Formula; Space group; Method; Result
Ta₂PtTe₇; C2/m; r2SCAN+D4; cell volume V (40 atoms) 1124 Å³
Sr₃La₃Bi₂Se₄; P3̄m1; rev-vdW-DF2; "cell volume V 382.2 Å³; number of atoms in the cell 12; volume per atom 31.85 Å³"
NbPt; P4/mmm; r²SCAN; "cell volume V 32.29 Å³; number of atoms in the cell 2"
Nb₂Hf₂C₃; I4/mmm; optB88-vdW; cell volume V (14 atoms) 186.7 Å³
Dy6WO12; R-3; r2SCAN+rVV10; "cell volume V (hexagonal axes) 760.9 Å³; number of atoms in the cell 57; volume per atom 13.35 Å³"
SnGe₃Te₄; Cm; PBEsol; "cell volume V 436.3 Å³; number of formula units Z 2"
W₂Re₂S₇Se; Pm; r2SCAN+D3(BJ); "cell volume V (12 atoms) 217.3 Å³; volume per atom 18.11 Å³"
CaLaMgTaO₆; P2₁; r2SCAN+rVV10; cell volume V (20 atoms) 244.4 Å³